Computed values

compound & space group & functional & remark & net moment per formula unit [μB] \\
\hline
Tb2Ti2O7 & Fd-3m & HSEsol & 4f moments left out & 0.00 \\
MnBeCl4 & Cmcm & r2SCAN+rVV10 & - & 0.00 \\
TiHfCs2Br6 & P-3m1 & LDA & another spin order may be lower & 1.64 \\
Ir2RuCr & P4/mmm & LDA & - & 0.79 \\
SnBa3O5 & P4/ncc & r2SCAN & - & 0.00 \\
Ba2MnTe3 & Pnma & r2SCAN & - & 0.00 \\
Mo17RuN36 & Cm & r2SCAN & - & 0.00 \\
Be2ZnMgTe4 & P2_1 & r2SCAN & - & 0.00 \\